compound & theory & correction by AFQMC to the cohesive energy [eV per atom] \\
\hline
delta-Mg(BH4)2 & AFQMC on cohesion (against r²SCAN) & -0.03 \\
hexagonal CaH2 & AFQMC on cohesion (against r²SCAN) & -0.12 \\